derived from HSE06, and from the study of self-trapping (r2SCAN, with the carrier's self-interaction removed), with any spin-orbit correction run on Ca3TeO6 in R-3 finished: calculated band gap, with any spin-orbit shift, less the depth of the self-trapped electron's level = 2.80 eV